Simulation summary

With r2SCAN+rVV10 with dielectric-dependent hybrid r2SCAN band edges, we obtain for F-43m GaP(110) on P-4m2 InGaP2(112) [zincblende (110)] (remark: not checked against measurements) a valence band discontinuity ΔE_v (positive if higher in the film) of -0.18 eV and a conduction band discontinuity ΔE_c (positive if higher in the film) of 0.23 eV. With r2SCAN+rVV10 with HSE06 band edges, we obtain for InAs (110) (F-43m) deposited on C (110) (Fd-3m), fit 2 a valence band discontinuity ΔE_v (positive if higher in the film) of 0.0735 eV and a conduction band discontinuity ΔE_c (positive if higher in the film) of -4.94 eV. With r2SCAN+rVV10 with HSE06 band edges, we obtain for Se (10-10) (P3121) deposited on BAsO4 (100) (I-4) a valence band discontinuity ΔE_v (positive if higher in the film) of 5.78 eV and a conduction band discontinuity ΔE_c (positive if higher in the film) of 0.611 eV. With r2SCAN+rVV10 with HSE06 band edges, we obtain for Pnma TlAgTe(100) on R-3c Al2O3(01-12) a valence band discontinuity ΔE_v (positive if higher in the film) of 3.19 eV and a conduction band discontinuity ΔE_c (positive if higher in the film) of -4.13 eV. Calculations on PbTiO3 (100) (Pm-3m) deposited on Sr2Nb2O7 (010) (Cmc21), fit 2 with r2SCAN+rVV10 with HSE06 band edges yield a valence band discontinuity ΔE_v (positive if higher in the film) of 1.61 eV and a conduction band discontinuity ΔE_c (positive if higher in the film) of 0.261 eV. Calculations on Si (100) (Fd-3m) deposited on BiOF (001) (P4/nmm) with r2SCAN+rVV10 with HSE06 band edges yield a valence band discontinuity ΔE_v (positive if higher in the film) of 3.78 eV. Calculations on BiOCl (001) (P4/nmm) deposited on PdS2 (001) (Pbca) with r2SCAN+rVV10 with HSE06 band edges yield a valence band discontinuity ΔE_v (positive if higher in the film) of -2.82 eV and a conduction band discontinuity ΔE_c (positive if higher in the film) of -0.366 eV. With r2SCAN+rVV10 with dielectric-dependent hybrid r2SCAN band edges, we obtain for LaAlO3 (01-12) (R-3c) deposited on SrTiO3 (100) (Pm-3m), fit 3 (remark: this method missed its lab check) a valence band discontinuity ΔE_v (positive if higher in the film) of 0.10 eV and a conduction band discontinuity ΔE_c (positive if higher in the film) of 2.54 eV. In experiments on the interface of SrTiO3 with LaAlO3, the valence band offset is 0.35 eV (SrTiO3's edge is the higher, LaAlO3 film grown by molecular beam epitaxy on SrTiO3, core-level photoemission). Calculations on CdTe (110) (F-43m) deposited on Al2O3 (01-12) (R-3c) with r2SCAN+rVV10 with HSE06 band edges yield a valence band discontinuity ΔE_v (positive if higher in the film) of 3.09 eV and a conduction band discontinuity ΔE_c (positive if higher in the film) of -3.81 eV. With r2SCAN+rVV10 with HSE06 band edges, we obtain for Al4C3 (0001) (R-3m) deposited on SrTiO3 (100) (Pm-3m) a valence band discontinuity ΔE_v (positive if higher in the film) of 2.67 eV and a conduction band discontinuity ΔE_c (positive if higher in the film) of 1.48 eV. Calculations on Fm-3m Ba2MgWO6(100) on Fd-3m Si(100) with r2SCAN+rVV10 with HSE06 band edges yield a valence band discontinuity ΔE_v (positive if higher in the film) of -3.04 eV and a conduction band discontinuity ΔE_c (positive if higher in the film) of 0.14 eV. Calculations on Al2O3 (0001) (R-3c) deposited on PbS (111) (Fm-3m) with r2SCAN+rVV10 with HSE06 band edges yield a valence band discontinuity ΔE_v (positive if higher in the film) of -3.99 eV and a conduction band discontinuity ΔE_c (positive if higher in the film) of 3.76 eV.